Calculated properties

trigonal Mn2FeNi9 (#164); optB88-vdW; magnetic moment per atom: 1.21 μB per atom
tetragonal LiTi7Al24(111) (#123); DFT-r2SCAN; γ_surf: 1.49 J/m^2
trigonal Sc3ZrSn2N2 (#156); DFT-r2SCAN; total DOS at the Fermi energy calculated with SOC: 0.37 per eV per atom
Pb2ZrHfO6 (R3m); DFT-HSE06; calculated band gap Eg: 4.19 eV
rhombohedral Ti3V2W(PO4)6 (#146); r2SCAN+U; d ln M/d ln V: 0.23; bulk modulus of elasticity: 132 GPa
rhombohedral CsDyS2 (#166), T/K = 300; r2SCAN+rVV10; third-order force as a percentage of the second-order force for classical thermal displacements: 20; four-phonon share of heat-carrying phonon scattering in per cent: 13; 100 × κC/(κP + κC): 2
Na3Fe2(PO4)3 (C2/c); r2SCAN+U; stiffness matrix element C46: -1.5 GPa
KMo3S3 (P63/m), holes; HSE06 with spin–orbit coupling; Seebeck coefficient S at T = 900 K and doping concentration 1e+18 cm⁻³: -2 μV/K; Seebeck coefficient S at T = 900 K and doping concentration 1e+19 cm⁻³: -2 μV/K; Seebeck coefficient S at T = 900 K and doping concentration 1e+20 cm⁻³: -3 μV/K
monoclinic Cu2ScF8 (#12); DFT-r2SCAN (remark: metallic, and in good metals electrons carry most of the heat); bulk modulus divided by modulus of rigidity: 2.31; longitudinal wave speed cL: 5.52 km s⁻¹; transverse acoustic velocity: 2.89 km s⁻¹; vm: 3.23 km s⁻¹; Debye temperature (ΘD): 423 K; minimum lattice contribution to the thermal conductivity: 1.2 W/m-K
monoclinic Y6Bi3Sb2Te (#12); r2SCAN+rVV10; mean atoms-in-molecules (AIM) charge on Y: 1.71 e; mean atoms-in-molecules (AIM) charge on Bi: -1.72 e; mean atoms-in-molecules (AIM) charge on Sb: -1.82 e; mean atoms-in-molecules (AIM) charge on Te: -1.47 e
PbGe2SSeTe (I4mm); PET-MAD-S 1.6 (machine-learned potential); E_form: -0.26 eV atom⁻¹
monoclinic Ca2Ag3TaO6 (#12); DFT-r2SCAN; calculated band gap Eg: 2.25 eV
triclinic SrMgV(PO4)2 (#2); r2SCAN+U; electron m* at 23° relative to the a axis: 0.46 m0; electron effective mass along an axis tilted 6 degrees from [111]: 0.53 m0; electron effective mass along an axis tilted 11 degrees from [01−1]: 0.54 m0
orthorhombic dichromium carbide (#58); DFT-r2SCAN; calculated band gap Eg: 0.00 eV
orthorhombic Sr2RhPtSn4 (#38); DFT-r2SCAN; Sr 4d partial density of states at the Fermi level per eV per Sr atom: 0.29; Rh 4d partial density of states at the Fermi level per eV per Rh atom: 0.44; Pt 5d partial density of states at the Fermi level per eV per Pt atom: 0.20; Sn 5s partial density of states at the Fermi level per eV per Sn atom: 0.062; Sn 5p partial density of states at the Fermi level per eV per Sn atom: 0.32
monoclinic Hg3Mo2O9 (#11); DFT-HSE06; optical dielectric constant: 3.05; min. optical phonon freq. (Γ point): 11 cm-1; wavenumber of the highest vibrational mode at the Brillouin zone center with TO–LO splitting: 1019 cm-1
triclinic GdAlTiO5 (#2); r2SCAN+U; atomic volume: 11.7 Å3/atom
film of LaSF(101) on KBiS2(10-11); r2SCAN+rVV10 with HSE06 band edges; band offset VBM(film) − VBM(substrate): 0.124 eV; band offset CBM(film) − CBM(substrate): 0.784 eV
orthorhombic WMo(010) (#65); DFT-r2SCAN; γ_surf: 3.27 J/m^2
Mn7ZnN2 (P4/mmm); DFT-r2SCAN; bulk elastic modulus: 135 GPa
Nb3Mo (Fm-3m), (111) surface; DFT-r2SCAN; work function φ: 3.79 eV
tetragonal CaLaMgPN4 (#82); PBEsol, at the ground state's structure; estimated energy of the trivalent cerium 5d state below the bottom of the conduction band: 0.41 eV
trigonal Hf3SSe5 (#157); HSEsol; calculated band gap Eg: 1.18 eV
tetragonal PmGdV2O8 (#119); DFT-r2SCAN; conduction-band effective mass: 1.20 m0